PBE+D3(BJ) run on Ga2In2SSe3 (P3m1) finished: conventional cell volume = 209.3 Å³, number of formula units Z = 1
DFT (r2SCAN) run on hilgardite-1A (Ca2B5O9Cl·H2O) finished: conventional cell volume = 205.4 Å³, number of atoms in the cell = 20
DFT (r2SCAN) run on CdSnSb2 (Pmm2) finished: conventional cell volume (Z = 1) = 139.8 Å³, volume per atom = 34.96 Å³
DFT (r2SCAN) run on Ti2Pd3 (Cmcm) finished: conventional cell volume (Z = 4) = 308.6 Å³
RPBE run on Al4PAs3 (Pm) finished: conventional cell volume = 186.4 Å³, number of formula units Z = 1
PET-OMat-S (machine-learned potential) run on Zn3Ni2Mg (P6/mmm) finished: conventional cell volume = 87.98 Å³, number of formula units Z = 1
PBE+U run on MnMg3RbF9 (P-6c2) finished: conventional cell volume = 532.6 Å³, number of formula units Z = 2, volume per atom = 19.02 Å³
DFT (r2SCAN) run on Ta2TiC3 (Immm) finished: conventional cell volume (Z = 2) = 129.6 Å³